Calculated properties

Task: estimate the r2SCAN+rVV10 result for Cr(O2)F4 [P-1, No. 2].
Answer: shear modulus 9.5 GPa, Young modulus 24.7 GPa, Poisson's ratio 0.30, crystallographic density D_x 2.92 g/cm3, inverse volume compressibility 15.4 GPa and universal elastic anisotropy (A_U) 8.1

Q: What does r²SCAN give for La2CoNiSi4 [Amm2, No. 38]?
A: The shear modulus is 66.2 GPa, the Young modulus is 166 GPa, the Poisson's ratio is 0.25, the crystallographic density D_x is 5.87 g/cm3, the inverse volume compressibility is 110 GPa and the universal elastic anisotropy (A_U) is 0.22.

Q: What does r²SCAN give for Be2SnGeSb4 [I-4]?
A: The shear modulus is 37 GPa and the Young modulus is 91 GPa.

Q: What does r2SCAN+U give for Tm2V2O7 [Fd-3m]?
A: The shear modulus is 105 GPa, the Young modulus is 272 GPa, the Poisson's ratio is 0.29, the crystallographic density D_x is 7.55 g/cm3, the inverse volume compressibility is 220 GPa and the universal elastic anisotropy (A_U) is 0.14.

Task: estimate the r²SCAN result for LaMgPt2Ga2 [P-3m1, No. 164].
Answer: shear modulus 23.8 GPa, Young modulus 66.5 GPa, Poisson's ratio 0.40, crystallographic density D_x 9.77 g/cm3, inverse volume compressibility 103 GPa and universal elastic anisotropy (A_U) 3.5

Task: estimate the r2SCAN+rVV10 result for DyICl2 [C2/m, No. 12].
Answer: shear modulus 6 GPa and Young modulus 16 GPa

Task: estimate the r²SCAN result for TiMo3N4 [P6_3mc, No. 186].
Answer: shear modulus 161 GPa and Young modulus 413 GPa

Task: estimate the r²SCAN result for NiPt5GaAl [P4/mmm, No. 123].
Answer: shear modulus 91 GPa and Young modulus 242 GPa

Task: estimate the r²SCAN result for Mg2HfAl5 [I4/mmm, No. 139].
Answer: shear modulus 47.3 GPa, Young modulus 119 GPa, Poisson's ratio 0.26, crystallographic density D_x 4.25 g/cm3, inverse volume compressibility 83.8 GPa and universal elastic anisotropy (A_U) 0.72

Task: estimate the r2SCAN+U result for Cs2LiCr3F12 [R-3m, No. 166].
Answer: shear modulus 28.3 GPa, Young modulus 71.5 GPa, Poisson's ratio 0.26, crystallographic density D_x 4.05 g/cm3, inverse volume compressibility 49.1 GPa and universal elastic anisotropy (A_U) 0.82

Q: What does r²SCAN give for Cu2ZrTe2Se [C2/m, No. 12]?
A: The shear modulus is 23.5 GPa, the Young modulus is 60.3 GPa, the Poisson's ratio is 0.28, the crystallographic density D_x is 6.32 g/cm3, the inverse volume compressibility is 44.2 GPa and the universal elastic anisotropy (A_U) is 0.43.

Q: What does r2SCAN+U give for MgCo2V2O8 [C2/m, No. 12]?
A: The shear modulus is 63 GPa and the Young modulus is 163 GPa.